Simulation summary

DFT-PBEsol gives Al4AgZnAu4Sr2 (C2/m) an electronic density of states near the Fermi level (within about 0.4 eV) of 0.335 states/eV per atom, a Voigt–Reuss–Hill shear modulus of 35.58 GPa, a Young's modulus (Voigt–Reuss–Hill average) of 92.18 GPa, a highest Gamma-point phonon wavenumber of the calculated cell of 302.1 cm⁻¹, an energy relative to the composition-weighted average of SrAu2AgAl2 and SrAu2ZnAl2 in their P-3m1 forms of -4.560 meV/atom and a Poisson's ratio (Voigt–Reuss–Hill average) of 0.295.
DFT-r2SCAN predicts that Cr2Tl2O7 (R3m) has a net magnetic moment μ of 0.4 μ_B/atom.
DFT-r2SCAN gives Nb4Ir5Zn (P4/mmm) a DOS at EF with SOC of 0.72 per eV per atom and a spin-orbit-corrected cohesive energy E_coh of 6.41 eV per atom.
r2SCAN+rVV10 predicts that InAgBa3 (Cmcm) has a net magnetic moment μ of 0.0 μ_B/atom.